{"compound": "Ca2LaPt2PdSn3", "space_group": "Amm2", "method": "hybrid DFT (HSE06)", "unit cell volume [Å³]": 408.7, "number of atoms in the cell": 18}
{"compound": "CaFeSb2O6", "space_group": "R3", "method": "DFT (PBEsol)", "unit cell volume (hexagonal axes, 30 atoms) [Å³]": 394.9}